1. matlockite-type SrFCl: vdW-DF2 unit-cell volume 127.6 Å³, number of atoms in the cell 6
2. Mg2PtIrO8 (space group Cmmm): DFT-r2SCAN volume of the conventional unit cell (24 atoms) 261.4 Å³